First-principles data

According to DFT-r2SCAN, Sr8MgAu2 (C2/m) has a distance to the convex hull of 59 meV per atom, a crystal binding energy relative to isolated atoms of 2.37 eV per atom, an electronic density of states at the Fermi level N(EF) of 0.86 per eV per atom, a band-structure Sommerfeld coefficient γ_band of 22.3 mJ/(mol K²), a ρ of 4.09 g/cm³ and an energy of formation including the spin-orbit interaction of -0.288 eV per atom. According to DFT-r2SCAN, Al2Fe3Ge (P6_3/mmc, No. 194) has a distance to the convex hull of 52 meV per atom, a crystal binding energy relative to isolated atoms of 4.32 eV per atom, an electronic density of states at the Fermi level N(EF) of 0.33 per eV per atom, a band-structure Sommerfeld coefficient γ_band of 4.68 mJ/(mol K²) and a ρ of 6.22 g/cm³. According to DFT-r2SCAN, BiRhTe (Pmn2_1, No. 31) has a distance to the convex hull of 0.0 meV per atom, a crystal binding energy relative to isolated atoms of 3.75 eV per atom, an electronic density of states at the Fermi level N(EF) of 0.22 per eV per atom, a band-structure Sommerfeld coefficient γ_band of 1.56 mJ/(mol K²), a ρ of 9.93 g/cm³ and an energy of formation including the spin-orbit interaction of -0.380 eV per atom. Experimentally, BiRhTe (pyrite type) has a density of 10.61 g/cm³ (298 K, X-ray density). At the DFT-r2SCAN level, N5Zr8 (P-4m2, No. 115) shows a distance to the convex hull of 31 meV per atom, a crystal binding energy relative to isolated atoms of 6.87 eV per atom, an electronic density of states at the Fermi level N(EF) of 0.44 per eV per atom, a band-structure Sommerfeld coefficient γ_band of 13.5 mJ/(mol K²) and a ρ of 6.82 g/cm³. At the DFT-r2SCAN level, Fe2Mn4SiSn (P-4m2, No. 115) shows a distance to the convex hull of 84 meV per atom, a crystal binding energy relative to isolated atoms of 3.85 eV per atom, an electronic density of states at the Fermi level N(EF) of 0.48 per eV per atom, a band-structure Sommerfeld coefficient γ_band of 9.12 mJ/(mol K²), a ρ of 7.16 g/cm³ and an energy of formation including the spin-orbit interaction of -0.076 eV per atom. At the DFT-r2SCAN level, GeIr5Ti2 (Pbam, No. 55) shows a distance to the convex hull of 0.0 meV per atom, a crystal binding energy relative to isolated atoms of 6.90 eV per atom, an electronic density of states at the Fermi level N(EF) of 0.36 per eV per atom, a band-structure Sommerfeld coefficient γ_band of 6.80 mJ/(mol K²), a ρ of 16.38 g/cm³ and an energy of formation including the spin-orbit interaction of -0.774 eV per atom. According to DFT-r2SCAN, Ni2Pr2Sn (Immm, No. 71) (remark: 4f levels left out) has a distance to the convex hull of 48 meV per atom, an electronic density of states at the Fermi level N(EF) of 0.67 per eV per atom, a band-structure Sommerfeld coefficient γ_band of 7.85 mJ/(mol K²), a ρ of 7.90 g/cm³ and an energy of formation including the spin-orbit interaction of -0.494 eV per atom. According to DFT-r2SCAN, Au3Ba2BiGa4 (P-4m2, No. 115) has a distance to the convex hull of 51 meV per atom, a crystal binding energy relative to isolated atoms of 3.38 eV per atom, an electronic density of states at the Fermi level N(EF) of 0.33 per eV per atom, a band-structure Sommerfeld coefficient γ_band of 7.9 mJ/(mol K²), a ρ of 9.30 g/cm³ and an energy of formation including the spin-orbit interaction of -0.582 eV per atom. At the DFT-r2SCAN level, Au4Fe (I4/m, No. 87) shows a distance to the convex hull of 52 meV per atom, a crystal binding energy relative to isolated atoms of 3.62 eV per atom, an electronic density of states at the Fermi level N(EF) of 0.43 per eV per atom, a band-structure Sommerfeld coefficient γ_band of 5.10 mJ/(mol K²), a ρ of 16.77 g/cm³ and an energy of formation including the spin-orbit interaction of 0.039 eV per atom. According to DFT-r2SCAN, BSeZr2 (R-3m, No. 166) has a distance to the convex hull of 44 meV per atom, a crystal binding energy relative to isolated atoms of 6.23 eV per atom, an electronic density of states at the Fermi level N(EF) of 0.32 per eV per atom, a band-structure Sommerfeld coefficient γ_band of 3.04 mJ/(mol K²) and a ρ of 6.41 g/cm³. At the DFT-r2SCAN level, In2Mg3Pd2 (R-3m, No. 166) shows a distance to the convex hull of 0.0 meV per atom, a crystal binding energy relative to isolated atoms of 3.09 eV per atom, an electronic density of states at the Fermi level N(EF) of 0.26 per eV per atom, a band-structure Sommerfeld coefficient γ_band of 4.34 mJ/(mol K²) and a ρ of 6.37 g/cm³. At the DFT-r2SCAN level, Co3MnTe4 (P-43m, No. 215) shows a distance to the convex hull of 125 meV per atom, a crystal binding energy relative to isolated atoms of 3.43 eV per atom, an electronic density of states at the Fermi level N(EF) of 0.15 per eV per atom, a band-structure Sommerfeld coefficient γ_band of 2.88 mJ/(mol K²), a ρ of 5.88 g/cm³ and an energy of formation including the spin-orbit interaction of -0.113 eV per atom. According to DFT-r2SCAN, Cu2La2Pt (C2/m, No. 12) has a distance to the convex hull of 53 meV per atom, a crystal binding energy relative to isolated atoms of 4.84 eV per atom, an electronic density of states at the Fermi level N(EF) of 0.58 per eV per atom, a band-structure Sommerfeld coefficient γ_band of 6.90 mJ/(mol K²), a ρ of 8.58 g/cm³ and an energy of formation including the spin-orbit interaction of -0.563 eV per atom. At the DFT-r2SCAN level, LaMn2Si2 (Imma, No. 74) shows a distance to the convex hull of 122 meV per atom, a crystal binding energy relative to isolated atoms of 4.45 eV per atom, an electronic density of states at the Fermi level N(EF) of 0.37 per eV per atom, a band-structure Sommerfeld coefficient γ_band of 4.40 mJ/(mol K²) and a ρ of 5.39 g/cm³. At the r2SCAN+rVV10 level, As2La4P (Cmcm, No. 63) shows a distance to the convex hull of 89 meV per atom, a crystal binding energy relative to isolated atoms of 5.28 eV per atom, an electronic density of states at the Fermi level N(EF) of 0.51 per eV per atom, a band-structure Sommerfeld coefficient γ_band of 8.47 mJ/(mol K²) and a ρ of 5.84 g/cm³. At the DFT-r2SCAN level, BaMgSi (P4/nmm) shows a distance to the convex hull of 0.0 meV per atom, a crystal binding energy relative to isolated atoms of 3.28 eV per atom, an electronic density of states at the Fermi level N(EF) of 0.08 per eV per atom, a band-structure Sommerfeld coefficient γ_band of 0.60 mJ/(mol K²) and a ρ of 3.70 g/cm³. Experimentally, it has a density of 3.81 g/cm³ (anti-PbFCl type, directly measured density). According to DFT-r2SCAN, NiAs-type IrSb has a distance to the convex hull of 95 meV per atom, a crystal binding energy relative to isolated atoms of 5.07 eV per atom, an electronic density of states at the Fermi level N(EF) of 0.45 per eV per atom, a band-structure Sommerfeld coefficient γ_band of 2.12 mJ/(mol K²), a ρ of 13.34 g/cm³ and an energy of formation including the spin-orbit interaction of -0.200 eV per atom. At the DFT-r2SCAN level, Ti8Sn4ON3 (P-3m1) shows a distance to the convex hull of 56 meV per atom, a crystal binding energy relative to isolated atoms of 5.45 eV per atom, an electronic density of states at the Fermi level N(EF) of 0.77 per eV per atom, a band-structure Sommerfeld coefficient γ_band of 29.0 mJ/(mol K²), a ρ of 6.57 g/cm³ and an energy of formation including the spin-orbit interaction of -1.217 eV per atom. According to DFT-r2SCAN, Ga2Rh4Y (Pnma, No. 62) has a distance to the convex hull of 0.0 meV per atom, a crystal binding energy relative to isolated atoms of 5.26 eV per atom, an electronic density of states at the Fermi level N(EF) of 0.48 per eV per atom, a band-structure Sommerfeld coefficient γ_band of 7.98 mJ/(mol K²) and a ρ of 9.76 g/cm³. According to DFT-r2SCAN, Ti (Ibam, No. 72) has a distance to the convex hull of 12 meV per atom, a crystal binding energy relative to isolated atoms of 4.68 eV per atom, an electronic density of states at the Fermi level N(EF) of 1.00 per eV per atom, a band-structure Sommerfeld coefficient γ_band of 2.35 mJ/(mol K²) and a ρ of 4.60 g/cm³. Measurements on Ti (P63/mmc) find a cohesive energy of 4.855 eV per atom (sublimation energy), a Sommerfeld coefficient of 3.4 mJ/(mol K²) (low-temperature calorimetry) and a density of 4540 kg/m³ (at STP). At the DFT-r2SCAN level, Mo2Co3Rh3 (Pm) shows a distance to the convex hull of 67 meV per atom, a crystal binding energy relative to isolated atoms of 5.30 eV per atom, an electronic density of states at the Fermi level N(EF) of 0.61 per eV per atom, a band-structure Sommerfeld coefficient γ_band of 11.44 mJ/(mol K²) and a ρ of 10.84 g/cm³. At the DFT-r2SCAN level, MgCo6As2P2 (Amm2) shows a distance to the convex hull of 88 meV per atom, a crystal binding energy relative to isolated atoms of 4.20 eV per atom, an electronic density of states at the Fermi level N(EF) of 0.43 per eV per atom, a band-structure Sommerfeld coefficient γ_band of 11.1 mJ/(mol K²) and a ρ of 7.43 g/cm³. At the DFT-r2SCAN level, CuMnSe4Zn2 (I-42m, No. 121) shows a distance to the convex hull of 39 meV per atom, a crystal binding energy relative to isolated atoms of 3.20 eV per atom, an electronic density of states at the Fermi level N(EF) of 0.34 per eV per atom, a band-structure Sommerfeld coefficient γ_band of 6.48 mJ/(mol K²) and a ρ of 5.21 g/cm³. According to DFT-r2SCAN, Ge3Ni4Y2Zn (P-4m2, No. 115) has a distance to the convex hull of 0.0 meV per atom, a crystal binding energy relative to isolated atoms of 4.66 eV per atom, an electronic density of states at the Fermi level N(EF) of 0.56 per eV per atom, a band-structure Sommerfeld coefficient γ_band of 13.3 mJ/(mol K²) and a ρ of 7.36 g/cm³. At the DFT-r2SCAN level, CeZnSiH (P3m1) shows a distance to the convex hull of 0.0 meV per atom, a crystal binding energy relative to isolated atoms of 3.76 eV per atom, an electronic density of states at the Fermi level N(EF) of 0.05 per eV per atom, a band-structure Sommerfeld coefficient γ_band of 0.44 mJ/(mol K²) and a ρ of 5.90 g/cm³. At the DFT-r2SCAN level, In3NiSc4 (P4/mmm, No. 123) shows a distance to the convex hull of 37 meV per atom, a crystal binding energy relative to isolated atoms of 4.03 eV per atom, an electronic density of states at the Fermi level N(EF) of 0.53 per eV per atom, a band-structure Sommerfeld coefficient γ_band of 10.00 mJ/(mol K²) and a ρ of 5.86 g/cm³. According to DFT-r2SCAN, Al2HfV (P4/mmm, No. 123) has a distance to the convex hull of 114 meV per atom, a crystal binding energy relative to isolated atoms of 4.88 eV per atom, an electronic density of states at the Fermi level N(EF) of 0.44 per eV per atom, a band-structure Sommerfeld coefficient γ_band of 4.12 mJ/(mol K²), a ρ of 7.07 g/cm³ and an energy of formation including the spin-orbit interaction of -0.331 eV per atom. According to DFT-r2SCAN, NSc2Y (R-3m, No. 166) has a distance to the convex hull of 127 meV per atom, a crystal binding energy relative to isolated atoms of 5.21 eV per atom, an electronic density of states at the Fermi level N(EF) of 0.79 per eV per atom, a band-structure Sommerfeld coefficient γ_band of 7.40 mJ/(mol K²) and a ρ of 4.03 g/cm³. According to DFT-r2SCAN, Au3Ca2In (Imm2, No. 44) has a distance to the convex hull of 85 meV per atom, a crystal binding energy relative to isolated atoms of 3.49 eV per atom, an electronic density of states at the Fermi level N(EF) of 0.53 per eV per atom, a band-structure Sommerfeld coefficient γ_band of 7.44 mJ/(mol K²), a ρ of 8.70 g/cm³ and an energy of formation including the spin-orbit interaction of -0.687 eV per atom. At the DFT-r2SCAN level, Ta5Mo2 (P-1) shows a distance to the convex hull of 70 meV per atom, a crystal binding energy relative to isolated atoms of 7.36 eV per atom, an electronic density of states at the Fermi level N(EF) of 0.97 per eV per atom, a band-structure Sommerfeld coefficient γ_band of 15.96 mJ/(mol K²), a ρ of 15.07 g/cm³ and an energy of formation including the spin-orbit interaction of -0.074 eV per atom. According to DFT-r2SCAN, CuH2Ti2 (I4/mmm, No. 139) has a distance to the convex hull of 53 meV per atom, a crystal binding energy relative to isolated atoms of 3.92 eV per atom, an electronic density of states at the Fermi level N(EF) of 0.48 per eV per atom, a band-structure Sommerfeld coefficient γ_band of 5.70 mJ/(mol K²) and a ρ of 5.36 g/cm³. According to DFT-r2SCAN, IrPt2Sc5 (Pbam, No. 55) has a distance to the convex hull of 43 meV per atom, a crystal binding energy relative to isolated atoms of 5.85 eV per atom, an electronic density of states at the Fermi level N(EF) of 0.65 per eV per atom, a band-structure Sommerfeld coefficient γ_band of 12.32 mJ/(mol K²), a ρ of 8.65 g/cm³ and an energy of formation including the spin-orbit interaction of -1.012 eV per atom.